Calculated properties

According to r²SCAN, Co4RhIr in Immm has a R at λ = 450 nm of 65 %, a R at λ = 550 nm of 67 %, a R at λ = 633 nm of 67 % and a R at λ = 650 nm of 67 %.

At the r²SCAN level, Y2Ga3Si in Pmm2 shows a R at λ = 450 nm of 50 %, a R at λ = 550 nm of 58 %, a R at λ = 633 nm of 60 % and a R at λ = 650 nm of 59 %.

According to r2SCAN+rVV10, Y3Bi2Te in Immm has a R at λ = 450 nm of 38 %, a R at λ = 550 nm of 37 %, a R at λ = 633 nm of 35 % and a R at λ = 650 nm of 34 %.

According to r²SCAN, Ca2Sn3Zn6 in P-62m has a R at λ = 450 nm of 63 %, a R at λ = 550 nm of 58 %, a R at λ = 633 nm of 51 % and a R at λ = 650 nm of 51 %.

At the r²SCAN level, Cu2MgPd6 in P42/mnm shows a R at λ = 450 nm of 57 %, a R at λ = 550 nm of 62 %, a R at λ = 633 nm of 65 % and a R at λ = 650 nm of 66 %.

According to r²SCAN, Ta2VMo in Fm-3m has a R at λ = 450 nm of 50 %, a R at λ = 550 nm of 49 %, a R at λ = 633 nm of 49 % and a R at λ = 650 nm of 49 %.

According to r²SCAN, TbCu2Si2 in I4/mmm has a R at λ = 450 nm of 48 %, a R at λ = 550 nm of 46 %, a R at λ = 633 nm of 54 % and a R at λ = 650 nm of 54 %.

At the r²SCAN level, PdRhSbSnSr in P4/nmm shows a R at λ = 450 nm of 36 %, a R at λ = 550 nm of 54 %, a R at λ = 633 nm of 58 % and a R at λ = 650 nm of 59 %.

According to r²SCAN, Mg3Cu13 in P4mm has a R at λ = 450 nm of 46 %, a R at λ = 550 nm of 71 %, a R at λ = 633 nm of 85 % and a R at λ = 650 nm of 87 %.

According to r²SCAN, Ca3Ga2Si3 in Cmcm has a R at λ = 450 nm of 45 %, a R at λ = 550 nm of 44 %, a R at λ = 633 nm of 40 % and a R at λ = 650 nm of 40 %.

At the r²SCAN level, PdS4Y5 in C2/m shows a R at λ = 450 nm of 32 %, a R at λ = 550 nm of 46 %, a R at λ = 633 nm of 56 % and a R at λ = 650 nm of 56 %.

According to r²SCAN, AlCuPd2 in I4/mmm has a R at λ = 450 nm of 53 %, a R at λ = 550 nm of 57 %, a R at λ = 633 nm of 61 % and a R at λ = 650 nm of 62 %.

According to r²SCAN, Ag2Ca4Zn in R-3m has a R at λ = 450 nm of 43 %, a R at λ = 550 nm of 63 %, a R at λ = 633 nm of 77 % and a R at λ = 650 nm of 77 %.

According to r²SCAN, ordered Mn2In0.5Ga0.5C in P-6m2 has a R at λ = 450 nm of 47 %, a R at λ = 550 nm of 55 %, a R at λ = 633 nm of 54 % and a R at λ = 650 nm of 54 %.

According to r²SCAN, Ag6FS2 in C2/m has a R at λ = 450 nm of 35 %, a R at λ = 550 nm of 33 %, a R at λ = 633 nm of 31 % and a R at λ = 650 nm of 31 %.

At the r²SCAN level, AlMgSi in P4/nmm shows a R at λ = 450 nm of 62 %, a R at λ = 550 nm of 38 %, a R at λ = 633 nm of 45 % and a R at λ = 650 nm of 54 %.

At the r²SCAN level, MoPtRh in Imm2 shows a R at λ = 450 nm of 70 %, a R at λ = 550 nm of 66 %, a R at λ = 633 nm of 66 % and a R at λ = 650 nm of 66 %.

At the r2SCAN+rVV10 level, SrAu2Sb2 in P21/m shows a R at λ = 450 nm of 47 %, a R at λ = 550 nm of 47 %, a R at λ = 633 nm of 46 % and a R at λ = 650 nm of 46 %.

According to r²SCAN, AlC2HfTa2 in P63/mmc has a R at λ = 450 nm of 44 %, a R at λ = 550 nm of 47 %, a R at λ = 633 nm of 54 % and a R at λ = 650 nm of 55 %.

According to r²SCAN, Au4MgSc in C2/m has a R at λ = 450 nm of 43 %, a R at λ = 550 nm of 49 %, a R at λ = 633 nm of 55 % and a R at λ = 650 nm of 56 %.

At the r²SCAN level, CrTiW6 in P4/mmm shows a R at λ = 450 nm of 55 %, a R at λ = 550 nm of 56 %, a R at λ = 633 nm of 60 % and a R at λ = 650 nm of 60 %.

At the r²SCAN level, Pd4ScSn in C2/m shows a R at λ = 450 nm of 46 %, a R at λ = 550 nm of 45 %, a R at λ = 633 nm of 48 % and a R at λ = 650 nm of 49 %.

At the r²SCAN level, InNi3S2Sn in R-3m shows a R at λ = 450 nm of 37 %, a R at λ = 550 nm of 43 %, a R at λ = 633 nm of 46 % and a R at λ = 650 nm of 46 %.

According to r²SCAN, FeHfPt2 in I4/mmm has a R at λ = 450 nm of 53 %, a R at λ = 550 nm of 52 %, a R at λ = 633 nm of 55 % and a R at λ = 650 nm of 55 %.